DFT results

formula & space group & functional & calculated onset above band gap [eV] & onset of direct absorption at 10 per μm [eV] & direct absorption at 589 nm [per μm] & efficiency of an ideal solar cell 0.5 μm thick by direct absorption [%] \\
\hline
VMg$_{2}$Ac$_{3}$O$_{9}$ & P$\bar{3}$m1 & r2SCAN shifted to the HSE06 gap & 0.22 & 3.30 & 0.00 & 7.4 \\